crystal, space group, theory, result
NaSi, Fm-3m, GGA-PBE, unit-cell volume 202.8 Å³; number of formula units Z 4; volume per atom 25.35 Å³
barium platinum nickel arsenide (BaPtNiAs2), "I-4m2, No. 119", r²SCAN, cell volume (Z = 2) 215.5 Å³
BeSrGe2S6, "I4/mcm, No. 140", r²SCAN, cell volume V (Z = 4) 1004 Å³
molybdenum tantalum tungsten nitride (Mo2TaW2N5), "P3m1, No. 156", OFR2, unit cell volume 102.6 Å³; number of atoms in the cell 10